{"compound": "Sr6Mn2RuO12", "space_group": "C2/m", "method": "r2SCAN+U", "PDOS(EF) of strontium 4d orbitals per eV per atom of Sr": 0.002, "PDOS(EF) of manganese 3d orbitals per eV per atom of Mn": 0.22, "PDOS(EF) of ruthenium 4d orbitals per eV per atom of Ru": 0.054, "PDOS(EF) of oxygen 2p orbitals per eV per atom of O": 0.021}
{"compound": "Ba3Ag2In", "space_group": "Cmmm", "method": "r²SCAN", "intensity reflection coefficient at 450 nm [%]": 50, "intensity reflection coefficient at 550 nm [%]": 37, "intensity reflection coefficient at 633 nm [%]": 41, "intensity reflection coefficient at 650 nm [%]": 43}
{"compound": "dinickel boride", "space_group": "Fddd", "system": "slab: large", "method": "r²SCAN", "adsorption energy E_ads of N at the r2SCAN level [eV]": -0.62, "adsorption energy E_ads of O at the r2SCAN level [eV]": -0.65, "r2SCAN-calculated ΔΔE_ads(N − O) [eV]": 0.03}
{"compound": "ZrRuFePb", "space_group": "F-43m", "method": "SevenNet-0 (machine-learned potential)", "lowest q = 0 optical phonon frequency ν_opt (minus sign if imaginary) [cm⁻¹]": 72.75}